compound & space group & functional & result \\
\hline
hübnerite (manganese tungstate) & - & PBE+U & unit cell volume (Z = 2) 146.3 Å³; volume per atom 12.19 Å³ \\
Ca$_{4}$TlPb$_{3}$ & P4/mmm, no. 123 & r2SCAN meta-GGA & unit cell volume (8 atoms) 238.3 Å³ \\
Au2HgPbTe4 & I-42m & HSE06 hybrid DFT & unit cell volume (Z = 2) 544.1 Å³ \\
TlMgScI$_{2}$Br$_{4}$ & C2, no. 5 & DFT (PBEsol) & unit cell volume 615.1 Å³; number of formula units Z 2; volume per atom 34.17 Å³ \\
In$_{2}$GeS & I$\bar{4}$2d, no. 122 & DFT-LDA & unit cell volume (Z = 4) 426.7 Å³ \\
SnO2 & Pbca & r2SCAN meta-GGA & unit cell volume 303.1 Å³; number of formula units Z 8 \\
KTlCl$_{2}$ & R$\bar{3}$m, no. 166 & r2SCAN+rVV10 & unit cell volume (hexagonal axes, Z = 3) 375.4 Å³ \\
KAuCdSe$_{2}$ & P2/c, no. 13 & mBEEF & unit cell volume (10 atoms) 298.1 Å³ \\
TaAg$_{6}$Pt$_{2}$ & Immm, no. 71 & DFT (PBEsol) & unit cell volume (Z = 2) 294.5 Å³ \\
BaSrHf₂O₆ & I4̄2m & MACE-MPA-0 (machine-learned potential) & unit cell volume 288.5 Å³; number of formula units Z 2; volume per atom 14.42 Å³ \\
Cs4H4Se3SO16 & P1 & DFT (PBE) & unit cell volume (28 atoms) 536.1 Å³ \\
potassium manganese fluoride & I4/mcm, no. 140 & r2SCAN meta-GGA & unit cell volume (20 atoms) 291.0 Å³ \\